Simulation summary

With r2SCAN, we obtain for Fe3AuN [Pm-3m] a nearest neighbours (Fe–N) of 1.94 Å and a nearest neighbours (Fe–Au) of 2.74 Å. Calculations on Pt2SnVSe6 [Pm, monoclinic] with r²SCAN+rVV10 (remark: the magnetic order is undecided) yield a largest atomic moment of 1.75 μB, a magnetisation of 0.00 T, a size of the spin polarisation at Fermi level of 0.00 % and a lead of parallel spins over the best other order of -1 meV per magnetic atom. With r2SCAN, we obtain for GaCr5Se8 [F-43m, cubic] a magnetisation of 0.66 T and a spin polarisation at Fermi level of 67 %. With r²SCAN+rVV10, we obtain for a film of Cu2GeTe3(010) on RuP2(101) a shortest distance across of 2.25 Å and an interface dipole of -0.40 eV. Calculations on CuAlAsO [P4/nmm, tetragonal] with HSE06 yield a calculated band gap of 0.00 eV. Calculations on Ta3Co4B7 [Cmcm] with r2SCAN yield a states at Fermi level with spin-orbit coupling of 0.36 per eV per atom and a cohesive energy with spin-orbit coupling of 6.60 eV/atom. Calculations on holes in spinel CdIn2O4 [Fd-3m] with HSE06 + spin-orbit coupling yield a highest power factor over relaxation time (300 K) of 34 ×10¹⁰ W/(m K² s), a highest power factor over relaxation time (600 K) of 42 ×10¹⁰ W/(m K² s) and a highest power factor over relaxation time (900 K) of 51 ×10¹⁰ W/(m K² s). Calculations on NdCo4B4 [P42/n] with r2SCAN yield a mean Bader basin volume (Nd) of 16.8 Å³, a mean Bader basin volume (Co) of 10.5 Å³ and a mean Bader basin volume (B) of 8.6 Å³. Calculations on RbMgNiCl6 [C2, monoclinic] with r²SCAN+U+rVV10 yield an energy above hull of 111 meV/atom and a density of 2.60 g/cm³. Calculations on β-zinc tetraborate (temperature: 600 K) with r2SCAN yield a frequency below which heat is carried (50%) of 112 cm-1 and a frequency below which heat is carried (90%) of 541 cm-1. With PBEsol + spin-orbit coupling, we obtain for Ca4PtGa3 [Pmm2, orthorhombic] a superconducting temperature at other mu star (0.10) of 0.44 K and a superconducting temperature at other mu star (0.16) of 0.00 K. With r²SCAN with HSE06 band edges, we obtain for a vanadium dopant on a Cu site in CuGaTeS [Cc, monoclinic] a transition level above valence band (+2/+1) of 0.21 eV, a transition level below conduction band (+2/+1) of 1.41 eV, a transition level above valence band (+1/0) of 1.37 eV and a transition level below conduction band (+1/0) of 0.26 eV. Calculations on NaBiH2F8 [P-1, triclinic] with HSE06 yield a calculated least direct gap of 5.16 eV, a calculated band gap with spin-orbit coupling of 5.15 eV and a calculated least direct gap with spin-orbit coupling of 5.20 eV. With r²SCAN+rVV10, we obtain for PtSnSe4 [P2/m] a bulk over shear modulus of 1.66, a longitudinal sound speed of 3.11 km/s, a transverse sound speed of 1.80 km/s, a mean sound speed of 2.00 km/s, a Debye temperature of 207 K and a minimum lattice thermal conductivity of 0.45 W/(m K). With r2SCAN, we obtain for neutral V_Se in Dy3GaSe2 [Immm, orthorhombic] (selenium-rich environment) a formation energy of 4.97 eV. With r²SCAN+rVV10, we obtain for Bi3ScS6 [R-3] an elastic constant (C11) of 76.5 GPa, an elastic constant (C12) of 35.2 GPa, an elastic constant (C13) of 53.0 GPa, an elastic constant (C33) of 71.2 GPa, an elastic constant (C44) of 19.8 GPa and an elastic constant (C14) of -2.2 GPa. With r2SCAN, we obtain for the (211) surface of Pt12Si5 [I4/m] a surface energy of 1.40 J/m². With r2SCAN, we obtain for W2NiIr [Pmm2, orthorhombic] an elastic constant (C44) of 151 GPa, an elastic constant (C55) of 89.9 GPa and an elastic constant (C66) of 135 GPa. With SevenNet-l3i5 (machine-learned potential), we obtain for WPd3Rh5 [Imm2, orthorhombic] a volume of 14.8 Å³ per atom. With r²SCAN+rVV10, we obtain for Er2CI2 [P-3m1, trigonal] a formation energy of -1.23 eV per atom. Calculations on Zr4AuGa [P4/mcc, tetragonal] with r2SCAN yield a shear modulus of 34.7 GPa, a Young's modulus of 94.9 GPa, a Poisson ratio of 0.37, a density of 8.41 g/cm³, a hydrostatic bulk modulus of 118 GPa and a universal anisotropy index of 1.1. With r2SCAN, we obtain for Pt2Ga [Pmma, orthorhombic] a resistivity times mean free path along worst axis of 78.6 ×10⁻¹⁶ Ω m². Calculations on V2PdLi [P4/mmm, tetragonal] with PBEsol (remark: without LO-TO splitting) yield a highest zone-center phonon frequency of 502 cm⁻¹. Calculations on I4/mmm MoSi2(101) on I-4 BPO4(100) with r²SCAN+rVV10 yield a shortest distance across of 2.78 Å and an interface dipole of 0.35 eV. With r²SCAN+rVV10 with HSE06 band edges, we obtain for Pm_In in In3AlAs4 [P-43m, cubic] (at the allowed chemical potentials that minimize its formation energy) a formation energy with Fermi level in mid gap of 2.02 eV. Calculations on LaRh4B4 [P4_2/n, tetragonal] with r2SCAN yield a unscreened plasma energy of free electrons of 2.32 eV, a least unscreened plasma energy over polarisations of 1.74 eV, a lowest plasmon of 16.01 eV, a sunlight absorbed by an opaque piece of 48 %, a daylight through a 10 nm film of 23 % and a width of hyperbolic range of 0.00 eV. Calculations on Cs2HgIBr3 [P2_1/m, monoclinic] with r²SCAN+rVV10 yield an electron density of states mass of 0.56 m_e, an effective density of conduction states at 300 K of 1.1e+19 per cm³, a distance to the next conduction band of 0.59 eV, a hole mass of 2.5 m_e, a hole density of states mass of 3.1 m_e and an effective density of valence states at 300 K of 1.3e+20 per cm³. Calculations on Ce2Si2IBr [P3m1] with r²SCAN+rVV10 yield a sizes of spin moments (with spin-orbit coupling, Ce) of 0.92 μB. With MGGAC, we obtain for the (100) surface of Ni2AuZn [I-4m2, tetragonal] (7.5-Å-thick slab) a work function of 4.82 eV. Calculations on PdAg [P-6m2] with r2SCAN yield a resistivity at 300 K of 3.5 μΩ cm. With r²SCAN + spin-orbit coupling, we obtain for FeCo2InC [P4/mmm, tetragonal] a spin magnetisation of 0.84 T. With HISS+SOC, we obtain for CaAgCu4 [F-43m, cubic] a calculated band gap of 0.00 eV.